When a substitutional fluorine impurity at the oxygen site in antiferrodistortive strontium titanate (8h position, fractional coordinates 0.23, 0.73, 0, optimal growth conditions for forming this defect) is calculated with r²SCAN with HSE06 band edges (remark: further charges may be stable; By its imaginary polar vibration the perfect crystal would distort at 0 K, and these numbers are for the undistorted form), the ΔHf (EF = E_VBM + Eg/2) is -1.55 eV.

When Mg on Si's site in Si2ON2 (Cmc21) (in the growth that favours it most) is calculated with r²SCAN with HSE06 band edges, the ΔHf (EF = E_VBM + Eg/2) is 3.15 eV.

When a substitutional carbon impurity at the phosphorus site in orthorhombic cadmium diphosphide (Pna2_1) (4a site, fractional coordinates 0.01, 0.73, 0.15, growth limit where the defect forms most readily) is calculated with r²SCAN with HSE06 band edges, the ΔHf (EF = E_VBM + Eg/2) is 2.14 eV.

We ran r²SCAN+rVV10 with HSE06 band edges on interstitial Li in alpha-Mg3Bi2 (P-3m1) (in the growth that favours it most) and found that its ΔHf (EF = E_VBM + Eg/2) is 0.42 eV.

We ran r²SCAN+rVV10 with HSE06 band edges on a missing copper atom in monoclinic Cu2HgSiTe3S (Cm) (growth conditions most conducive to defect formation) and found that its ΔHf (EF = E_VBM + Eg/2) is 0.11 eV.

We ran r²SCAN with HSE06 band edges on In on Cu's site in CuAu-ordered CuInS2 (P-4m2) (in the growth that favours it most) (remark: further charges may be stable) and found that its ΔHf (EF = E_VBM + Eg/2) is 0.41 eV.

We ran r²SCAN with HSE06 band edges on a substitutional tin impurity at the indium site in monoclinic SrCuInS3 (P2_1/m) (growth conditions most conducive to defect formation) and found that its ΔHf (EF = E_VBM + Eg/2) is 0.50 eV.

We ran r²SCAN with HSE06 band edges on a substitutional silicon impurity at the gallium site in cubic Ga3AlN4 (P-43m) (growth conditions most conducive to defect formation) and found that its ΔHf (EF = E_VBM + Eg/2) is -0.57 eV.

When an oxygen self-interstitial in layered perovskite Ca3Ti2O7 (growth conditions most conducive to defect formation) is calculated with r²SCAN with HSE06 band edges, the ΔHf (EF = E_VBM + Eg/2) is 1.73 eV.

We ran r²SCAN with HSE06 band edges on a substitutional nitrogen impurity at the sulfur site in orthorhombic RhSbS3 (Pnma) (Wyckoff position 4c at (0.3, 0.25, 0.21), growth conditions giving the defect its lowest formation energy) and found that its ΔHf (EF = E_VBM + Eg/2) is 2.57 eV.

We ran r²SCAN with HSE06 band edges on a substitutional fluorine impurity at the oxygen site in ilmenite-type magnesium metagermanate (growth conditions most conducive to defect formation) (remark: further charges may be stable) and found that its ΔHf (EF = E_VBM + Eg/2) is 0.38 eV.

We ran r²SCAN with HSE06 band edges on a zirconium self-interstitial in triclinic La4Zr3O12 (P1) (growth conditions most conducive to defect formation) and found that its ΔHf (EF = E_VBM + Eg/2) is -1.88 eV.

We ran r²SCAN with HSE06 band edges on a missing neodymium atom in monoclinic neodymium iodate (P2_1/c) (at the chemical potentials of the host's decomposition phases) (remark: further charges may be stable) and found that its ΔHf (EF = E_VBM + Eg/2) is 2.85 eV.

When a missing tellurium atom in monoclinic Cu2CdGeTe2Se2 (C2) (growth conditions most conducive to defect formation) is calculated with r²SCAN+rVV10 with HSE06 band edges (remark: further charges may be stable), the ΔHf (EF = E_VBM + Eg/2) is 1.74 eV.

When the hydrogen interstitial in rhombohedral Ga4AlSb5 (R3m) (growth conditions most conducive to defect formation) is calculated with r²SCAN+rVV10 with HSE06 band edges, the ΔHf (EF = E_VBM + Eg/2) is 1.70 eV.

We ran r²SCAN with HSE06 band edges on a substitutional nitrogen impurity at the sulfur site in monoclinic Ag2TeS3 (Cc) (4a site, fractional coordinates 0.23, 0.23, 0.1, growth limit where the defect forms most readily) (remark: further charges may be stable) and found that its ΔHf (EF = E_VBM + Eg/2) is 3.39 eV.

We ran r²SCAN+rVV10 with HSE06 band edges on the copper interstitial in orthorhombic Au2O(SeO3)2 (Pba2) (at the chemical potentials of the host's decomposition phases) (remark: further charges may be stable) and found that its ΔHf (EF = E_VBM + Eg/2) is 1.68 eV.

When sulfur on the selenium site in trigonal molybdenum sulfide selenide (P-3m1) (growth conditions most conducive to defect formation) is calculated with r²SCAN+rVV10 with HSE06 band edges, the ΔHf (EF = E_VBM + Eg/2) is -0.04 eV.

When a substitutional strontium impurity at the cesium site in trigonal cesium hexafluorohafnate (P-3m1) (growth conditions most conducive to defect formation) is calculated with r²SCAN with HSE06 band edges (remark: further charges may be stable), the ΔHf (EF = E_VBM + Eg/2) is -1.17 eV.

We ran r²SCAN with HSE06 band edges on a substitutional aluminum impurity at the magnesium site in spinel magnesium scandium selenide (Fd-3m) (growth conditions most conducive to defect formation) and found that its ΔHf (EF = E_VBM + Eg/2) is -0.39 eV.

When interstitial Ga in wurtzite GaSb (P63mc) (in the growth that favours it most) is calculated with r²SCAN+rVV10 with HSE06 band edges (remark: further charges may be stable), the ΔHf (EF = E_VBM + Eg/2) is 1.53 eV.

We ran r²SCAN with HSE06 band edges on Sn on As's site in IrSbAs (P21/c) (in the growth that favours it most) and found that its ΔHf (EF = E_VBM + Eg/2) is 0.43 eV.

When In on Ba's site in Ba2InO3F (P4/nmm) (site 2c at 0.25 0.25 0.38, in the growth that favours it most) is calculated with r²SCAN with HSE06 band edges (remark: further charges may be stable), the ΔHf (EF = E_VBM + Eg/2) is 0.80 eV.

When a substitutional fluorine impurity at the selenium site in hexagonal W2MoSe6 (P-6m2) (2g site at (0, 0, 0.08), under growth conditions most favorable to the defect) is calculated with r²SCAN+rVV10 with HSE06 band edges (remark: further charges may be stable), the ΔHf (EF = E_VBM + Eg/2) is 1.67 eV.